Calculated properties

LiUO2(AsO4)·4H2O in P4/n, tetragonal was studied in r2SCAN+rVV10, where its vibrational contribution to the entropy at 50 K equals 34 J/(mol K), its vibrational contribution to the entropy at 100 K equals 99 J/(mol K), its vibrational contribution to the entropy at 200 K equals 227 J/(mol K), its vibrational contribution to the entropy at 298 K equals 334 J/(mol K), its vibrational contribution to the entropy at 600 K equals 580 J/(mol K) and its vibrational contribution to the entropy at 1000 K equals 792 J/(mol K).
Within r²SCAN, V5FeSi2 in P-4m2, tetragonal is found to have an energy above the ground-state hull of 0.0 meV/atom, a cohesive energy of 5.16 eV/atom, a total density of states (TDOS) at EF of 0.52 per eV per atom, a Sommerfeld constant without mass enhancement of 9.76 mJ/(mol K²) and a crystal density of 6.18 g/cm3.
Hf4GaC2S in P-6m2, hexagonal was studied in r²SCAN, where its energy above the ground-state hull equals 10 meV/atom, its cohesive energy equals 6.98 eV/atom, its total density of states (TDOS) at EF equals 0.19 per eV per atom, its Sommerfeld constant without mass enhancement equals 3.52 mJ/(mol K²), its crystal density equals 11.21 g/cm3 and its heat of formation with spin-orbit effects included equals -1.167 eV/atom.
Within r2SCAN+rVV10, C4H4O4 in Pc is found to have a CV at 50 K of 31 J/(mol K), a CV at 100 K of 59 J/(mol K), a CV at 200 K of 92 J/(mol K), a CV at 298 K of 122 J/(mol K), a CV at 600 K of 193 J/(mol K) and a CV at 1000 K of 240 J/(mol K).